Simulation summary

At the r2SCAN + SOC level, conduction-band electrons in BiMgO₃ (Pnma) (remark: The undoped crystal's own electrons and holes change the coefficient by 10 μV/K or more up to 10²¹ per cm³ at 300 K, up to 10²¹ at 600 K and up to 10²¹ at 900 K, and the second set's often at heavier doping and lower temperature too. Those values, of which some even have their sign reversed, hang on the overlap, and on giving electrons and holes the same relaxation time. r2SCAN can close a real gap. HSE06 gives these bands no gap) shows a maximum PF/τ at room temperature of 8.0 ×10¹⁰ W/(m K² s), a maximum PF/τ at 600 K of 2.3 ×10¹⁰ W/(m K² s) and a maximum PF/τ at 900 K of 0.20 ×10¹⁰ W/(m K² s).